Calculated properties

At the r²SCAN+rVV10 level, Ba3CaS4 in P4/mmm shows an energy separation between the two highest valence bands of 0.00 eV.

At the r²SCAN+rVV10 level, K3NaAg2Sb2 in Pm shows an energy separation between the two highest valence bands of 0.22 eV.

At the r²SCAN+rVV10 level, K₃AgSn₃Se₈ in P4/nbm shows an energy separation between the two highest valence bands of 0.00 eV.

At the r²SCAN level, BaSnO₃ (barium stannate) in C2/c shows an energy separation between the two highest valence bands of 0.00 eV.

According to r²SCAN, AgMg2GaS4 in I-42m has an energy separation between the two highest valence bands of 0.25 eV.

According to r²SCAN, NaTi₂N₃ in Cmcm has an energy separation between the two highest valence bands of 0.56 eV.

At the r²SCAN level, Rb2PdC2 in P-3m1 shows an energy separation between the two highest valence bands of 0.00 eV.

At the r²SCAN level, α-silicon nitride shows an energy separation between the two highest valence bands of 0.29 eV.

According to r²SCAN, P₄ON₆ in Pc has an energy separation between the two highest valence bands of 0.00 eV.

According to r²SCAN+rVV10, RuC₃O₃Br₂ in C2/m has an energy separation between the two highest valence bands of 0.06 eV.

According to r²SCAN+rVV10, (NH3OH)2SiF6·2H2O in C2/c has an energy separation between the two highest valence bands of 0.00 eV.

At the r²SCAN level, RbAg₂PSeS₃ in Cm shows an energy separation between the two highest valence bands of 0.80 eV.

According to r²SCAN+rVV10, (ClO2)NbF6 in Pmmn has an energy separation between the two highest valence bands of 0.00 eV.

At the r²SCAN level, LuCuO₃ in Pnma shows an energy separation between the two highest valence bands of 0.00 eV.

According to r²SCAN+rVV10, C₁₂H₁₅NO₄ in P1̄ has an energy separation between the two highest valence bands of 0.26 eV.

At the r²SCAN+rVV10 level, SrSnS₂ in Pmn2₁ shows an energy separation between the two highest valence bands of 0.00 eV.

According to r²SCAN+rVV10, C₁₁H₁₁ClN₂O in P2₁ has an energy separation between the two highest valence bands of 0.01 eV.

At the r²SCAN level, ErLu₂N₃ in P3̄m1 shows an energy separation between the two highest valence bands of 0.00 eV.

At the r²SCAN level, Nb₂Te₄O₁₃ in P1̄ shows an energy separation between the two highest valence bands of 0.01 eV.

According to r²SCAN, SrHgBe₂F₈ in C2/m has an energy separation between the two highest valence bands of 0.25 eV.

At the r²SCAN+rVV10 level, C₁₆H₈Cl₂N₂O₂S₂ in P1̄ shows an energy separation between the two highest valence bands of 0.95 eV.

According to r²SCAN, SrAg₆F₈ in R3̄ has an energy separation between the two highest valence bands of 0.00 eV.

At the r²SCAN+rVV10 level, C₁₆H₁₀Br₂F₄N₂ in P1̄ shows an energy separation between the two highest valence bands of 0.03 eV.

According to r²SCAN+rVV10, Ag4IBrCl2 in I-4 has an energy separation between the two highest valence bands of 0.00 eV.

According to r²SCAN, CaSn(BO₃)₂ in R3̄ has an energy separation between the two highest valence bands of 0.02 eV.

At the r²SCAN level, NaAgZn₂F₆ in C2/c shows an energy separation between the two highest valence bands of 0.00 eV.

At the r²SCAN+rVV10 level, C₄H₇InO₅ in Cmcm shows an energy separation between the two highest valence bands of 0.02 eV.

According to r²SCAN+rVV10, C13H11N3O7 in P21 has an energy separation between the two highest valence bands of 0.05 eV.

At the r²SCAN+rVV10 level, Tl₅ICl₄ in C2/m shows an energy separation between the two highest valence bands of 0.49 eV.

At the r²SCAN level, K₅TaO₄Cl₂ in Amm2 shows an energy separation between the two highest valence bands of 0.00 eV.

At the r²SCAN+rVV10 level, C22H24N2O6S in P1 shows an energy separation between the two highest valence bands of 0.11 eV.

At the r²SCAN+rVV10 level, KSnS₄ in P2₁/c shows an energy separation between the two highest valence bands of 0.07 eV.